r²SCAN run on (11-20) Mg2Sn3O8 surface in P6_3mc, O-terminated, with half a plane of Sn2O2 and Mg2SnO4 beneath finished: surface energy σ = 1.61 J m-2
r2SCAN with HSE06 band edges run on LiGaW2O8 in P2/c, hydrogen interstitial (H_i) (remark: further charges may be stable) finished: unpaired electron count at charge +1 = 0.00, unpaired electron count at charge 0 = 1
r2SCAN+rVV10 run on C10H16CuIN4Se2 in C2/c finished: 2p orbital population per N atom (occupied states) = 2.7, normalized first moment of the occupied N 2p projected density of states about the VBM = -6.66 eV, 1s orbital population per H atom (occupied states) = 0.6, normalized first moment of the occupied H 1s projected density of states about the VBM = -6.80 eV, 3d orbital population per Cu atom (occupied states) = 9.8, normalized first moment of the occupied Cu 3d projected density of states about the VBM = -1.10 eV
r²SCAN run on Ca3CuAg in P2_1/m finished: absorptive part of the interband relative permittivity at 0.5 eV = 68, absorptive part of the interband relative permittivity at 0.75 eV = 45, absorptive part of the interband relative permittivity at 1 eV = 37, absorptive part of the interband relative permittivity at 1.25 eV = 23, absorptive part of the interband relative permittivity at 1.5 eV = 15, absorptive part of the interband relative permittivity at 2 eV = 6.6